{"formula": "RuMnTe4", "sg": "P2/m", "xc": "rVV10", "unit cell volume [Å³]": 155.8, "number of formula units Z": 1}
{"formula": "GaAlInB5N8", "sg": "Pm", "xc": "DFT (r2SCAN)", "unit cell volume (Z = 1) [Å³]": 132.6}
{"formula": "Hf2ZrSnS8", "sg": "C2/m", "xc": "r2SCAN+rVV10", "cell volume (Z = 2) [Å³]": 554.2}
{"formula": "BeSc3PS4", "sg": "P-43m", "xc": "DFT (PBE)", "cell volume V (Z = 1) [Å³]": 177.3}
{"formula": "ZrAuSb", "sg": "Pnma", "xc": "DFT (PBEsol)", "unit cell volume (Z = 4) [Å³]": 250.6, "volume per atom [Å³]": 20.88}
{"formula": "Ca2GeSiN4", "sg": "I-4", "xc": "hybrid DFT (HSE06)", "unit cell volume [Å³]": 200.8, "number of atoms in the cell": 16}
{"formula": "Ca3Pb2Bi2O12", "sg": "P-31c", "xc": "r2SCAN+rVV10", "unit cell volume [Å³]": 542.3, "number of atoms in the cell": 38, "volume per atom [Å³]": 14.27}
{"formula": "Ni4PdGaAs", "sg": "P4/mmm", "xc": "DFT (r2SCAN)", "volume of the conventional unit cell (Z = 1) [Å³]": 88.27}
{"formula": "tetragonal SrTiO3", "sg": "I4/mcm", "xc": "PET-OMAD-S (machine-learned potential)", "cell volume (Z = 4) [Å³]": 235.0, "volume per atom [Å³]": 11.75}
{"formula": "Hf3GeSn2", "sg": "P3m1", "xc": "optB88-vdW", "unit-cell volume (Z = 1) [Å³]": 153.8, "volume per atom [Å³]": 25.63}
{"formula": "TaW2Re4", "sg": "I4mm", "xc": "SCAN+rVV10", "unit cell volume [Å³]": 212.7, "number of atoms in the cell": 14, "volume per atom [Å³]": 15.19}
{"formula": "SiO2 (silica)", "sg": "P2_12_12_1", "xc": "DFT (PBEsol)", "conventional cell volume (Z = 8) [Å³]": 358.5}
{"formula": "CoAgGe", "sg": "P2_1/m", "xc": "DFT (r2SCAN)", "conventional cell volume (Z = 26) [Å³]": 1143}
{"formula": "Au2CuAl", "sg": "Cm", "xc": "DFT (r2SCAN)", "volume of the conventional unit cell [Å³]": 121.6, "number of formula units Z": 2}
{"formula": "ordered ZnS0.5Te0.5", "sg": "C2", "xc": "AM05", "unit-cell volume [Å³]": 193.0, "number of atoms in the cell": 8}
{"formula": "FeMoF6", "sg": "R-3", "xc": "r2SCAN+U", "unit cell volume (hexagonal axes, Z = 3) [Å³]": 318.0}